Calculated properties

Within r2SCAN+rVV10, Bi₄HgSe₇ (C2/m, #12) is found to have a conventional cell volume of 684.0 Å³ and a number of atoms in the cell of 24.